Computed values

| compound | symmetry | functional | result |
|---|---|---|---|
| RbLiPuS3 | P21/m | r²SCAN+rVV10 | site moments (Pu) 3.99 μB |
| Ba₂PtPuO₆ | C2/m | DFT (r2SCAN) | site moments (Pt) -0.11 μB; site moments (Pu) 2.13 μB |
| CsEuZnS₃ | Cmcm | r²SCAN+rVV10 | site moments (Eu) 6.31 μB |
| Rb2NiRh3F12 | R-3m | r²SCAN+U | site moments (Ni) 1.74 μB; site moments (Rh) -0.24 μB |
| Na₃InCr₂O₆ | C2/m | r²SCAN+U | site moments (Cr) 2.50 μB |
| LiYbNb₂O₆F | I-4m2 | DFT (r2SCAN) | site moments (Yb) 0.31 μB |
| Li₃RhNp₂Se₆ | C2/m | DFT (r2SCAN) | site moments (Rh) 0.13 μB; site moments (Np) 3.67 μB |
| VMnIrZn | F-43m | DFT (r2SCAN) | site moments (V) -1.32 μB; site moments (Mn) 3.45 μB; site moments (Ir) 0.26 μB |